Q: What does r2SCAN+D4+SOC give for tetragonal Lu₂SeS (space group P4/mmm, No. 123) (remark: doubtful: it includes the strain energy of another functional's geometry)?
A: The mixing energy relative to LuS and LuSe in the Fm3̄m structure is 28.80 meV atom⁻¹.